DFT results

Within GGA-PBEsol, the Zr-Ti compound Zr2Ti3 in R-3m, rhombohedral is found to have a conventional cell volume (hexagonal axes) of 279.6 Å³ and a number of formula units Z of 3.
Within r²SCAN, cadmium orthogermanate (Cd2GeO4) in I4/mmm, tetragonal is found to have a conventional cell volume of 161.2 Å³, a number of atoms in the cell of 14 and a volume per atom of 11.52 Å³.
BaAg2Ga in R-3m was studied in SevenNet-l3i5 (machine-learned potential), where its conventional cell volume (hexagonal axes, 12 atoms) equals 326.4 Å³.
Within GGA-PBE, gold cobalt gallium sulfide (AuCo4GaS8) in F-43m, cubic is found to have a conventional cell volume of 910.9 Å³, a number of formula units Z of 4 and a volume per atom of 16.27 Å³.